{"compound": "HfTiFe₂", "space_group": "P4/mmm, #123", "method": "r²SCAN", "E above hull [meV per atom]": 69, "E_coh [eV atom⁻¹]": 5.24, "DOS(E_F) [per eV per atom]": 0.17, "Sommerfeld constant without mass enhancement [mJ/(mol K²)]": 1.64, "mass density [g/cm^3]": 10.04, "formation energy per atom including spin-orbit coupling [eV atom⁻¹]": -0.149}
{"compound": "La₂Pd₃AuSi₄", "space_group": "P-4m2, #115", "method": "r²SCAN", "E above hull [meV per atom]": 14, "E_coh [eV atom⁻¹]": 5.11, "DOS(E_F) [per eV per atom]": 0.40, "Sommerfeld constant without mass enhancement [mJ/(mol K²)]": 9.4, "mass density [g/cm^3]": 8.08, "formation energy per atom including spin-orbit coupling [eV atom⁻¹]": -0.890}
{"compound": "Cu₂InF₆", "space_group": "C2/m, #12", "method": "r²SCAN", "E above hull [meV per atom]": 112, "E_coh [eV atom⁻¹]": 3.77, "DOS(E_F) [per eV per atom]": 0.37, "Sommerfeld constant without mass enhancement [mJ/(mol K²)]": 7.83, "mass density [g/cm^3]": 5.13}
{"compound": "Mg₄BiSbN", "space_group": "Cmcm, #63", "method": "r²SCAN", "E above hull [meV per atom]": 90, "E_coh [eV atom⁻¹]": 2.88, "DOS(E_F) [per eV per atom]": 0.39, "Sommerfeld constant without mass enhancement [mJ/(mol K²)]": 6.44, "mass density [g/cm^3]": 5.29, "formation energy per atom including spin-orbit coupling [eV atom⁻¹]": -0.538}
{"compound": "VNi₅Rh₂", "space_group": "Pbam, #55", "method": "r²SCAN", "E above hull [meV per atom]": 42, "E_coh [eV atom⁻¹]": 4.99, "DOS(E_F) [per eV per atom]": 0.75, "Sommerfeld constant without mass enhancement [mJ/(mol K²)]": 14.16, "mass density [g/cm^3]": 9.78}
{"compound": "ZrCoIrGa", "space_group": "F-43m, #216", "method": "r²SCAN", "E above hull [meV per atom]": 35, "E_coh [eV atom⁻¹]": 5.76, "DOS(E_F) [per eV per atom]": 0.29, "Sommerfeld constant without mass enhancement [mJ/(mol K²)]": 2.76, "mass density [g/cm^3]": 11.33, "formation energy per atom including spin-orbit coupling [eV atom⁻¹]": -0.656}
{"compound": "Y₂NiZn₅", "space_group": "Cmcm, #63", "method": "r²SCAN", "E above hull [meV per atom]": 76, "E_coh [eV atom⁻¹]": 2.88, "DOS(E_F) [per eV per atom]": 0.47, "Sommerfeld constant without mass enhancement [mJ/(mol K²)]": 8.88, "mass density [g/cm^3]": 6.53}
{"compound": "MgPd₂Ga₂", "space_group": "C2/c, #15", "method": "r²SCAN", "E above hull [meV per atom]": 28, "E_coh [eV atom⁻¹]": 3.71, "DOS(E_F) [per eV per atom]": 0.24, "Sommerfeld constant without mass enhancement [mJ/(mol K²)]": 2.85, "mass density [g/cm^3]": 7.81}
{"compound": "RuIr", "space_group": "Pmma", "method": "r²SCAN", "E above hull [meV per atom]": 0.0, "E_coh [eV atom⁻¹]": 6.76, "DOS(E_F) [per eV per atom]": 0.87, "Sommerfeld constant without mass enhancement [mJ/(mol K²)]": 4.08, "mass density [g/cm^3]": 17.59, "formation energy per atom including spin-orbit coupling [eV atom⁻¹]": -0.057}
{"compound": "YRh₃Ga₂", "space_group": "P6/mmm, #191", "method": "r²SCAN", "E above hull [meV per atom]": 16, "E_coh [eV atom⁻¹]": 5.19, "DOS(E_F) [per eV per atom]": 0.51, "Sommerfeld constant without mass enhancement [mJ/(mol K²)]": 7.14, "mass density [g/cm^3]": 8.83}
{"compound": "Ca₂LaRu", "space_group": "Pnma, #62", "method": "r²SCAN", "E above hull [meV per atom]": 0.0, "E_coh [eV atom⁻¹]": 3.76, "DOS(E_F) [per eV per atom]": 0.60, "Sommerfeld constant without mass enhancement [mJ/(mol K²)]": 5.64, "mass density [g/cm^3]": 4.25}
{"compound": "VFe2Pd8", "space_group": "C2/m", "method": "r²SCAN", "E above hull [meV per atom]": 19, "E_coh [eV atom⁻¹]": 4.44, "DOS(E_F) [per eV per atom]": 0.62, "Sommerfeld constant without mass enhancement [mJ/(mol K²)]": 16.2, "mass density [g/cm^3]": 10.59}
{"compound": "SrTaO₃", "space_group": "Imma, #74", "method": "r²SCAN", "E above hull [meV per atom]": 73, "E_coh [eV atom⁻¹]": 6.78, "DOS(E_F) [per eV per atom]": 0.22, "Sommerfeld constant without mass enhancement [mJ/(mol K²)]": 2.60, "mass density [g/cm^3]": 8.04, "formation energy per atom including spin-orbit coupling [eV atom⁻¹]": -3.121}
{"compound": "Ca₂Ag₄Al₃", "space_group": "Cmce, #64", "method": "r²SCAN", "E above hull [meV per atom]": 38, "E_coh [eV atom⁻¹]": 3.20, "DOS(E_F) [per eV per atom]": 0.36, "Sommerfeld constant without mass enhancement [mJ/(mol K²)]": 7.56, "mass density [g/cm^3]": 5.43}
{"compound": "Sr₁₀RhRu₄O₂₀", "space_group": "I4/m, #87", "method": "r²SCAN", "E above hull [meV per atom]": 0.0, "E_coh [eV atom⁻¹]": 5.35, "DOS(E_F) [per eV per atom]": 0.07, "Sommerfeld constant without mass enhancement [mJ/(mol K²)]": 5.6, "mass density [g/cm^3]": 5.88}
{"compound": "Ta₃Rh₅", "space_group": "Cmmm, #65", "method": "r²SCAN", "E above hull [meV per atom]": 39, "E_coh [eV atom⁻¹]": 6.95, "DOS(E_F) [per eV per atom]": 0.68, "Sommerfeld constant without mass enhancement [mJ/(mol K²)]": 12.88, "mass density [g/cm^3]": 14.44, "formation energy per atom including spin-orbit coupling [eV atom⁻¹]": -0.572}
{"compound": "Y₂CoIrAl₄", "space_group": "Amm2, #38", "method": "r²SCAN", "E above hull [meV per atom]": 53, "E_coh [eV atom⁻¹]": 5.01, "DOS(E_F) [per eV per atom]": 0.66, "Sommerfeld constant without mass enhancement [mJ/(mol K²)]": 12.40, "mass density [g/cm^3]": 6.06, "formation energy per atom including spin-orbit coupling [eV atom⁻¹]": -0.704}
{"compound": "HfPt₂Zn", "space_group": "I4/mmm, #139", "method": "r²SCAN", "E above hull [meV per atom]": 21, "E_coh [eV atom⁻¹]": 5.77, "DOS(E_F) [per eV per atom]": 0.09, "Sommerfeld constant without mass enhancement [mJ/(mol K²)]": 0.80, "mass density [g/cm^3]": 16.57, "formation energy per atom including spin-orbit coupling [eV atom⁻¹]": -0.957}
{"compound": "LaGa", "space_group": "P212121", "method": "r²SCAN", "E above hull [meV per atom]": 43, "E_coh [eV atom⁻¹]": 4.03, "DOS(E_F) [per eV per atom]": 0.62, "Sommerfeld constant without mass enhancement [mJ/(mol K²)]": 2.90, "mass density [g/cm^3]": 6.49}
{"compound": "TaCrGaC", "space_group": "P-3m1", "method": "r²SCAN", "E above hull [meV per atom]": 81, "E_coh [eV atom⁻¹]": 5.80, "DOS(E_F) [per eV per atom]": 0.32, "Sommerfeld constant without mass enhancement [mJ/(mol K²)]": 3.00, "mass density [g/cm^3]": 9.84, "formation energy per atom including spin-orbit coupling [eV atom⁻¹]": -0.328}
{"compound": "BaAu4Si", "space_group": "Cmcm", "method": "r²SCAN", "E above hull [meV per atom]": 95, "E_coh [eV atom⁻¹]": 3.83, "DOS(E_F) [per eV per atom]": 0.29, "Sommerfeld constant without mass enhancement [mJ/(mol K²)]": 4.14, "mass density [g/cm^3]": 11.65, "formation energy per atom including spin-orbit coupling [eV atom⁻¹]": -0.427}
{"compound": "La₂AgAl₃Ge₄", "space_group": "P-4m2, #115", "method": "r²SCAN", "E above hull [meV per atom]": 116, "E_coh [eV atom⁻¹]": 4.13, "DOS(E_F) [per eV per atom]": 0.31, "Sommerfeld constant without mass enhancement [mJ/(mol K²)]": 7.3, "mass density [g/cm^3]": 5.93}
{"compound": "Hf₆RuSn₂", "space_group": "P-62m, #189", "method": "r²SCAN", "E above hull [meV per atom]": 20, "E_coh [eV atom⁻¹]": 6.09, "DOS(E_F) [per eV per atom]": 0.81, "Sommerfeld constant without mass enhancement [mJ/(mol K²)]": 17.10, "mass density [g/cm^3]": 12.34, "formation energy per atom including spin-orbit coupling [eV atom⁻¹]": -0.433}
{"compound": "Ca₃Ag₄Sn₂", "space_group": "C2/m, #12", "method": "r²SCAN", "E above hull [meV per atom]": 61, "E_coh [eV atom⁻¹]": 3.10, "DOS(E_F) [per eV per atom]": 0.54, "Sommerfeld constant without mass enhancement [mJ/(mol K²)]": 11.43, "mass density [g/cm^3]": 5.98, "formation energy per atom including spin-orbit coupling [eV atom⁻¹]": -0.412}